Simulation summary

Q: What does HSE give for C13H15ClO7 in P1?
A: The calculated band gap is 3.14 eV.

Q: What does r²SCAN + SOC give for AgTeSe3 in C2/m (remark: The undoped crystal's own electrons and holes change the coefficient by 10 μV/K or more up to 10²⁰ per cm³ at 300 K, up to 10²⁰ at 600 K and up to 10²¹ at 900 K, and the second set's often at heavier doping and lower temperature too. Those values, of which some even have their sign reversed, hang on the overlap, and on giving electrons and holes the same relaxation time. r2SCAN can close a real gap. HSE06 gives these bands a gap of 0.16 eV)?
A: The undoped Seebeck coefficient (best conducting, 300 K) is 26 μV/K, the undoped Seebeck coefficient (best conducting, 600 K) is 7 μV/K, the undoped Seebeck coefficient (best conducting, 900 K) is 5 μV/K, the undoped Seebeck coefficient (second, 300 K) is -91 μV/K, the undoped Seebeck coefficient (second, 600 K) is -112 μV/K and the undoped Seebeck coefficient (second, 900 K) is -123 μV/K.